| Crystal | Symmetry | Case | Functional | Remark | Computed VBM–CBM gap [eV] | expt. |
|---|---|---|---|---|---|---|
| neodymium cuprate | Cmce | - | r²SCAN+U | 4f levels left out | 1.7 | - |
| Ca3SbO | Pm-3m | - | r2SCAN | - | 0.0 | - |
| CsSi3P3 | C2/m | - | HSE06 | - | 0.9 | - |
| MnBO3 | R-3 | - | r²SCAN+U | - | 0.9 | - |
| TbDyAg2O4 | P-3m1 | - | HSE06 | 4f levels left out | 3.8 | - |
| GaAlB2P4 | Cm | - | HSE06 | - | 1.4 | - |
| BaSnF6 | Fm-3m | +1.6% biaxial strain in the (111) plane | GW (G₀W₀@r²SCAN) | - | 10.4 | - |
| monoclinic wolframite-type copper(II) tungstate | P2/c | - | HSE12 | not the ground state | 3.9 | CuWO4 (phase not stated): band gap = 2.3 eV (approximate, n-type) |